MgHfN2 (I41/amd) by r²SCAN with the gap of HSE06, with independent particles → thin-film extinction coefficient (k) at λ = 633 nm 0.00, optical constant n of the film at a wavelength of 633 nm 2.76